Simulation summary

Compound	Symmetry	Method	Unit cell volume [Å³]	Number of atoms in the cell	Volume per atom [Å³]
Ac$_{2}$MgO$_{4}$	I4/mmm	DFT-HSE06	203.6	14	14.55